Computed values

MACE-MPA-0 (machine-learned potential) gives Hf5Te6Se2 [C2/m] a unit cell volume (26 atoms) of 734.6 Å³.

SevenNet-l3i5 (machine-learned potential) predicts that Mg$_{14}$SiPb [#38] has a unit cell volume (32 atoms) of 727.3 Å³.

GFN1-xTB (tight binding) predicts that CSi$_3$ [#12] has a cell volume V (16 atoms) of 264.1 Å³.

DFT-r2SCAN predicts that orthorhombic plumbous chloride has a unit-cell volume (Z = 4) of 320.5 Å³ and a volume per atom of 26.71 Å³.